Simulation summary

Q: What does PBEsol give for ilmenite-type ZnGeO3 (R-3)?
A: The volume of the conventional unit cell (hexagonal axes, Z = 6) is 298.2 Å³.

Task: estimate the r²SCAN result for SrCrF6 (R-3m).
Answer: cell volume (hexagonal axes) 299.0 Å³ and number of formula units Z 3

Q: What does r²SCAN give for Ag2GeO3 (Imm2)?
A: The unit cell volume (Z = 2) is 170.8 Å³.

Task: estimate the r²SCAN result for MoPb2 (P6222).
Answer: unit cell volume 198.8 Å³ and number of atoms in the cell 9

Q: What does PBEsol give for Mo4Ni (Fmmm)?
A: The cell volume V is 287.7 Å³ and the number of atoms in the cell is 20.

Task: estimate the PW91 result for Zn4SSe2Te (Pmm2).
Answer: unit cell volume 197.6 Å³ and number of formula units Z 1

Q: What does r²SCAN+U give for clinopyroxene CaFeGe2O6?
A: The conventional cell volume (Z = 4) is 486.8 Å³ and the volume per atom is 12.17 Å³.

Task: estimate the r²SCAN result for ordered Mg0.5Cd0.5Te (Pmn21).
Answer: unit cell volume (8 atoms) 276.3 Å³ and volume per atom 34.53 Å³

Task: estimate the HSE06 result for SnFe3Ge2 (P6/mmm).
Answer: unit cell volume 99.97 Å³ and number of atoms in the cell 6

Q: What does PBE+D3(BJ) give for CdI2-type HfSe2?
A: The unit cell volume is 72.63 Å³ and the number of formula units Z is 1.

Task: estimate the r²SCAN result for Hf2CN (P4/mmm).
Answer: conventional cell volume 48.12 Å³ and number of atoms in the cell 4

Task: estimate the rev-vdW-DF2 result for WMoSSe2Te (P3m1).
Answer: volume of the conventional unit cell 251.7 Å³, number of formula units Z 2 and volume per atom 20.97 Å³

Task: estimate the HSE06+D3 result for CS14 (R-3m).
Answer: cell volume V (hexagonal axes, Z = 3) 1255 Å³

Task: estimate the r²SCAN+rVV10 result for Li2PbSnCl6 (R3).
Answer: unit cell volume (hexagonal axes, Z = 3) 712.2 Å³

Task: estimate the PBEsol result for SrPbZrRuO6 (Pmmm).
Answer: unit cell volume (Z = 1) 129.9 Å³ and volume per atom 12.99 Å³

Task: estimate the r²SCAN+SOC result for MgTa2Pt4Zn (R-3m).
Answer: unit cell volume (hexagonal axes) 383.2 Å³ and number of formula units Z 3